formula  symmetry  method  result
Y2CrMoCSi2  Cm  DFT-PBEsol  unit-cell volume 228.4 Å³; number of atoms in the cell 14; volume per atom 16.31 Å³
SrAuO2  Cmmm  GAM  unit-cell volume (Z = 4) 266.0 Å³; volume per atom 16.63 Å³
BaPbMoWO8  I-4  PET-OMAD-S (machine-learned potential)  unit-cell volume 375.2 Å³; number of formula units Z 2; volume per atom 15.63 Å³
SnSi3CGe3  Cm  DFT-PBE  unit-cell volume (Z = 2) 320.1 Å³
K2Zn3H8  Pc  DFT-r2SCAN  unit-cell volume (Z = 2) 378.0 Å³
Au5Sn  P2/m  DFT-PBEsol  unit-cell volume (Z = 1) 107.5 Å³
wurtzite gallium(III) nitride  -  Tersoff (force field)  unit-cell volume 45.52 Å³; number of atoms in the cell 4
ZrTiTe  P4/nmm  r2SCAN+rVV10  unit-cell volume (6 atoms) 139.1 Å³; volume per atom 23.18 Å³
Ti2InSb3  P-4m2  DFT-r2SCAN  unit-cell volume (6 atoms) 131.7 Å³
InSnSb  Imm2  r2SCAN+rVV10  unit-cell volume (Z = 4) 326.5 Å³
KLiSn4Cl10  I422  optB88-vdW  unit-cell volume 862.6 Å³; number of formula units Z 2; volume per atom 26.96 Å³
Ba2AgAsO6  I4/m  DFT-PBEsol  unit-cell volume 269.4 Å³; number of formula units Z 2